In3Pd2Ca2 (C2/m, No. 12) | r2SCAN+D3(BJ)-ATM | unit cell volume: 316.2 Å³ | number of formula units Z: 2 | volume per atom: 22.59 Å³
strontium-intercalated graphite (SrC6) | r2SCAN | unit cell volume: 159.6 Å³ | number of atoms in the cell: 14
AlNi4Lu (Cmmm, No. 65) | r2SCAN | unit cell volume (Z = 2): 161.4 Å³ | volume per atom: 13.45 Å³
RhCu2Zn5 (P4/mmm) | r2SCAN+rVV10 | unit cell volume (8 atoms): 102.5 Å³
Hg4S2SeTe (R3m, No. 160) | PET-OMAD-S (machine-learned potential) | unit cell volume (hexagonal axes): 680.2 Å³ | number of atoms in the cell: 24 | volume per atom: 28.34 Å³
GaAlP2 (I-42d) | PET-OMat-S (machine-learned potential) | unit cell volume: 334.1 Å³ | number of atoms in the cell: 16 | volume per atom: 20.88 Å³
Ag4SrSi2 (Cmmm, No. 65) | r2SCAN | unit cell volume (14 atoms): 271.5 Å³
SnIn2Ca3 (Cmmm, No. 65) | PBEsol | unit cell volume: 327.8 Å³ | number of atoms in the cell: 12
Sr3Al2Si3O12 (Ia-3d) | r2SCAN0 | unit cell volume (160 atoms): 1766 Å³ | volume per atom: 11.04 Å³
PtCaP (P-6m2, No. 187) | SevenNet-l3i5 (machine-learned potential) | unit cell volume (Z = 1): 60.71 Å³
MoCs2OF5 (I4mm, No. 107) | PBEsol (remark: doubtful: two programs disagree under PBEsol) | unit cell volume (18 atoms): 375.0 Å³ | volume per atom: 20.83 Å³
Na3YCl6 (R-3) | PBEsol | unit cell volume (hexagonal axes): 792.3 Å³ | number of formula units Z: 3 | volume per atom: 26.41 Å³
RuSe2 (Pnnm, No. 58) | r2SCAN | unit cell volume: 110.3 Å³ | number of atoms in the cell: 6 | volume per atom: 18.39 Å³
GeSnO4 (P21) | PBE | unit cell volume (12 atoms): 205.8 Å³
BiAg3S4 (I-42m, No. 121) | PET-OMAD-S (machine-learned potential) | unit cell volume: 384.6 Å³ | number of formula units Z: 2
TlHF2 (R-3m, No. 166) | PBEsol | unit cell volume (hexagonal axes, Z = 3): 231.1 Å³ | volume per atom: 19.25 Å³
Ti5MgK2O12 (Amm2, No. 38) | r2SCAN | unit cell volume (Z = 2): 534.4 Å³ | volume per atom: 13.36 Å³
Cd2Hg2SeTe3 (P3m1) | PBEsol | unit cell volume: 263.0 Å³ | number of formula units Z: 1
CoCu (P-6m2) | MEAM (force field) | unit cell volume (Z = 1): 23.22 Å³ | volume per atom: 11.61 Å³
BaPdAuBi2 (P21/m) | r2SCAN+rVV10 | unit cell volume (Z = 2): 270.2 Å³
NbRuCu (I4mm) | r2SCAN+D3(BJ)-ATM | unit cell volume (6 atoms): 86.62 Å³
cubic perovskite TiBaO3 | LDA | unit cell volume: 61.25 Å³ | number of formula units Z: 1 | volume per atom: 12.25 Å³
zinc-blende ZnSe (F-43m) | rev-vdW-DF2 | unit cell volume: 188.0 Å³ | number of atoms in the cell: 8
Sn2Sr4Si3Ge (Cm, No. 8) | PBEsol | unit cell volume (20 atoms): 526.8 Å³ | volume per atom: 26.34 Å³
Ru3YP4 (P-1, No. 2) | r2SCAN+rVV10 | unit cell volume: 1223 Å³ | number of formula units Z: 10 | volume per atom: 15.29 Å³
ZnCoZr (Cmcm, No. 63) | r2SCAN | unit cell volume: 181.9 Å³ | number of atoms in the cell: 12 | volume per atom: 15.16 Å³
Cu2CsCl2I (P21/m, No. 11) | PBEsol | unit cell volume (12 atoms): 333.4 Å³
BiInBa (P3m1, No. 156) | LDA | unit cell volume (Z = 1): 104.4 Å³
PtPdTiZrSi2 (I212121, No. 24) | r2SCAN | unit cell volume (Z = 4): 427.1 Å³
CsCl-type RbI (Pm-3m, No. 221) | PET-OMAD-S (machine-learned potential) | unit cell volume (2 atoms): 82.48 Å³
Bi2O3 (P41212, No. 92) | r2SCAN+rVV10 | unit cell volume: 326.2 Å³ | number of atoms in the cell: 20
Mo2CsAs2 (I4/mmm, No. 139) | r2SCAN+rVV10 | unit cell volume (10 atoms): 239.6 Å³